{"formula": "Mn2RuP2", "sg": "P42/nmc, No. 137", "case": "transition: Curie", "xc": "PBE linear response, mean field", "MFA Curie temperature from linear-response Jij [K]": 1265}